Calculated properties

K5NiOTe2 in P21 | r2SCAN | ρ 2.84 g/cm3 | cohesive energy E_c 2.95 eV per atom
Li2Ni6Sn7 in P3m1 | r2SCAN | ρ 7.87 g/cm3 | cohesive energy E_c 3.79 eV per atom | electronic density of states at the Fermi level N(E_F) 0.388 per eV per atom
RaPbW2O8 in I-4 | r2SCAN | ρ 7.79 g/cm3 | decomposition energy ΔE_d (compound minus competing phases) 16 meV per atom | cohesive energy E_c 6.02 eV per atom
KZn2(BO3)Cl2 in R32 | r²SCAN+rVV10 | ρ 2.73 g/cm3 | decomposition energy ΔE_d (compound minus competing phases) 12 meV per atom | cohesive energy E_c 4.48 eV per atom
Li2Ba2Ir2O9 in P-3m1 | r2SCAN | ρ 6.81 g/cm3 | decomposition energy ΔE_d (compound minus competing phases) 61 meV per atom | cohesive energy E_c 4.86 eV per atom
NH4HCO2 in Pc | r²SCAN+rVV10 | ρ 1.39 g/cm3 | decomposition energy ΔE_d (compound minus competing phases) 56 meV per atom | cohesive energy E_c 4.07 eV per atom
KNbS3 in Cmc21 | r2SCAN | ρ 2.71 g/cm3 | cohesive energy E_c 4.50 eV per atom
Rb2NaInF6 in Fm-3m | r²SCAN+rVV10 | ρ 4.43 g/cm3 | decomposition energy ΔE_d (compound minus competing phases) -59 meV per atom | cohesive energy E_c 4.13 eV per atom
NaMgBi in P4/nmm | r²SCAN+rVV10 | ρ 4.99 g/cm3 | cohesive energy E_c 2.35 eV per atom
K2Ga3 in I4/mmm | r2SCAN | ρ 3.49 g/cm3 | decomposition energy ΔE_d (compound minus competing phases) -22 meV per atom | cohesive energy E_c 2.27 eV per atom
beta-Ti3Au | r2SCAN | ρ 8.61 g/cm3 | decomposition energy ΔE_d (compound minus competing phases) -112 meV per atom | cohesive energy E_c 4.76 eV per atom | electronic density of states at the Fermi level N(E_F) 0.85 per eV per atom
HfNbGe in I4/mmm | r2SCAN | ρ 10.44 g/cm3 | cohesive energy E_c 6.25 eV per atom | electronic density of states at the Fermi level N(E_F) 0.445 per eV per atom